Computed values

We ran SevenNet-l3i5 (machine-learned potential) on Ag₂Cu₂PF (P4mm) and found that its cell volume V (6 atoms) is 92.48 Å³.

We ran HSE06 on SrAg₂SiTe₄ (I222) and found that its volume of the unit cell is 498.9 Å³ and its number of formula units Z is 2.

We ran PBEsol on ordered IrGa₀.₂Al₀.₈ (P4/mmm) and found that its unit cell volume (10 atoms) is 134.4 Å³.

When P₃Cl (Cmc2₁) is calculated with vdW-DF3-opt2, the unit cell volume (16 atoms) is 321.7 Å³.

We ran r2SCAN on PbCdSTe (R3m) and found that its unit cell volume (hexagonal axes) is 394.2 Å³ and its number of atoms in the cell is 12.

When aluminium orthovanadate (AlVO₄) (P1̄) is calculated with r2SCAN, the volume of the conventional unit cell is 424.4 Å³ and the number of atoms in the cell is 36.

We ran LDA on intermetallic Ir₃Ni (R3̄m) and found that its unit cell volume (hexagonal axes) is 156.4 Å³ and its number of atoms in the cell is 12.

When Ruddlesden-Popper Sr₂MoO₄ is calculated with SevenNet-0 (machine-learned potential), the unit cell volume (14 atoms) is 209.5 Å³ and the volume per atom is 14.96 Å³.

When Au2SbCuIn2 (P-4m2) is calculated with SevenNet-l3i5 (machine-learned potential), the unit cell volume is 141.0 Å³ and the number of atoms in the cell is 6.

We ran PET-OMAD-S (machine-learned potential) on wurtzite indium monophosphide and found that its cell volume V is 101.7 Å³ and its number of formula units Z is 2.

We ran SG4 on the zirconium silicide Zr₃Si₂ (P4/mbm) and found that its unit cell volume (Z = 2) is 182.2 Å³.

We ran r²SCAN+U on PrCu3Ru4O12 (Im-3) and found that its unit cell volume (40 atoms) is 420.4 Å³ and its volume per atom is 10.51 Å³.

When Ga₅P₂As₂Sb (I4̄m2) is calculated with GFN1-xTB (tight binding), the unit cell volume is 486.4 Å³, the number of formula units Z is 2 and the volume per atom is 24.32 Å³.

We ran PET-MAD-S 1.6 (machine-learned potential) on intermetallic NbRuZn₂ (P4/mmm) and found that its unit cell volume is 58.99 Å³ and its number of formula units Z is 1.

When Rb₂IrCl₄F₂ (C2/m) is calculated with r²SCAN+rVV10, the volume of the unit cell (Z = 2) is 434.3 Å³.

When BeBrCl (Ima2) is calculated with r²SCAN+rVV10, the unit cell volume (12 atoms) is 292.1 Å³ and the volume per atom is 24.34 Å³.